We ran HSE06 on Hg4SSe2Te [R3m, rhombohedral] and found that its volume per atom is 30.0 Å^3/atom.
When ordered Sn0.25Ge0.75 [Imm2, orthorhombic] is calculated with PET-MAD-S 1.6 (machine-learned potential), the volume per atom is 26.1 Å^3/atom.